DFT results

- CdZnTe2 (R3m): r2SCAN and r2SCAN+rVV10 electronic part of the relative permittivity (ε_el) 7.74, lattice contribution to the static dielectric constant 2.88, optical refractive index 2.78, optical birefringence 0.014, sub-bandgap reflectance 0.222, electronic dipole polarizability 20.7 Å³ per formula unit
- hexagonal H₉K₂Mn (P-62m): r2SCAN ab-plane effective electron mass 5.8 m₀, effective mass of electrons along the crystallographic c axis 1.8 m₀